First-principles data

When IrYZn11 (space group C2/m, No. 12) is calculated with DFT-r2SCAN, the interband ε2 (3 eV) is 16 and the interband ε2 (5 eV) is 6.8.
When La2P4ScY (space group P2/m, No. 10) is calculated with DFT-r2SCAN, the interband ε2 (3 eV) is 9.4 and the interband ε2 (5 eV) is 8.1.
When SrZn4 (space group Cmcm, No. 63) is calculated with DFT-r2SCAN, the interband ε2 (3 eV) is 5.6 and the interband ε2 (5 eV) is 4.0.
We ran DFT-r2SCAN on Ag15In2La2 (space group R-3m, No. 166) and found that its interband ε2 (3 eV) is 6.0 and its interband ε2 (5 eV) is 4.6.
When AuPdRhSn (space group F-43m, No. 216) is calculated with DFT-r2SCAN, the interband ε2 (3 eV) is 10 and the interband ε2 (5 eV) is 7.6.
We ran DFT-r2SCAN on Li3PmBi2 (space group P-3m1) and found that its interband ε2 (3 eV) is 14 and its interband ε2 (5 eV) is 9.9.
When C3Ga2N3Zr8 (space group P-3m1, No. 164) is calculated with DFT-r2SCAN, the interband ε2 (0.5 eV) is 57, the interband ε2 (0.75 eV) is 47, the interband ε2 (1 eV) is 33, the interband ε2 (1.25 eV) is 24, the interband ε2 (1.5 eV) is 24 and the interband ε2 (2 eV) is 22.
When SbTe3 (space group Pmmm, No. 47) is calculated with r2SCAN+rVV10, the interband ε2 (0.5 eV) is 151, the interband ε2 (0.75 eV) is 51, the interband ε2 (1 eV) is 37, the interband ε2 (1.25 eV) is 32, the interband ε2 (1.5 eV) is 29 and the interband ε2 (2 eV) is 10.